First-principles data

Task: estimate the DFT-PBEsol result for L12 CrNi3 (Pm-3m).
Answer: volume of the conventional unit cell 42.73 Å³ and number of atoms in the cell 4

Q: What does DFT (r2SCAN) give for Na3GaO2(O2) (P-1)?
A: The volume of the conventional unit cell (16 atoms) is 216.8 Å³.

Task: estimate the DFT (LDA) result for YIr3B2 (P6/mmm).
Answer: unit cell volume 77.70 Å³ and number of atoms in the cell 6

Task: estimate the optPBE-vdW result for MoWNi4Si6 (Pm).
Answer: volume of the conventional unit cell (12 atoms) 159.3 Å³ and volume per atom 13.28 Å³

Q: What does DFT (r2SCAN) give for Nb3W6TaMo2 (Immm)?
A: The unit cell volume (24 atoms) is 394.2 Å³.

Task: estimate the DFT (r2SCAN) result for LuRu3C (Pm-3m).
Answer: unit cell volume (5 atoms) 69.20 Å³

Task: estimate the DFT (r2SCAN) result for Y5Ge13 (Cmme).
Answer: cell volume (Z = 4) 1502 Å³

Q: What does MS0 give for Nb3Ru (Immm)?
A: The cell volume (8 atoms) is 132.9 Å³ and the volume per atom is 16.61 Å³.

Q: What does SevenNet-0+D3(BJ) (machine-learned potential) give for La4S5O (Cm)?
A: The unit cell volume is 500.1 Å³ and the number of atoms in the cell is 20.

Q: What does HSE03 give for Rh2Ag3AuZn6 (I4mm)?
A: The cell volume V (Z = 2) is 364.6 Å³ and the volume per atom is 15.19 Å³.

Q: What does DFT (r2SCAN) give for V2O2(OH)3 (Cm)?
A: The cell volume (Z = 2) is 172.6 Å³.

Task: estimate the DFT (r2SCAN) result for RbUF6 (R-3).
Answer: conventional cell volume (hexagonal axes, 24 atoms) 413.2 Å³